Calculated properties

Task: estimate the PBEsol result for LaYV2O8 (I-4m2).
Answer: unit cell volume (24 atoms) 336.7 Å³

Task: estimate the SevenNet-l3i5 (machine-learned potential) result for CoPtNi2Si4 (Pm).
Answer: unit cell volume (8 atoms) 102.5 Å³ and volume per atom 12.81 Å³